First-principles data

Q: What does PET-OMat-S (machine-learned potential) give for Cr2Fe5Ni [I4/mmm]?
A: The elastic tensor component C44 is 142.9 GPa, the Poisson's ratio ν_H in the Hill approximation is 0.173, the polycrystalline longitudinal sound velocity is 5.281 km/s, the isotropic aggregate V_S is 3.321 km/s and the θ_D^el is 487.4 K.